Calculated properties

| formula | space group | functional | result |
|---|---|---|---|
| SrY₂O₄ | Fd3̄m, cubic | r2SCAN | unit-cell volume 935.3 Å³; number of formula units Z 8 |
| Sr₂WInO₆ | Fm3̄m, cubic | r2SCAN | cell volume (40 atoms) 541.3 Å³ |
| La₃NOS₂ | C2/m, monoclinic | PBEsol | volume of the conventional unit cell 623.6 Å³; number of formula units Z 4 |
| Mn₃SnC | Pm3̄m, cubic | r2SCAN | unit cell volume 68.50 Å³; number of formula units Z 1 |
| InGa₂Al₂As₅ | Cm, monoclinic | r2SCAN | cell volume V (20 atoms) 477.0 Å³; volume per atom 23.85 Å³ |
| TiMo2N4 | Pnnm | r2SCAN | cell volume V 146.6 Å³; number of formula units Z 2 |
| SrCa₂Te₃ | Immm, orthorhombic | PBEsol | unit cell volume (12 atoms) 394.5 Å³ |
| Cd₅STe₄ | R3m, rhombohedral | PBE | cell volume V (hexagonal axes) 1029 Å³; number of formula units Z 3 |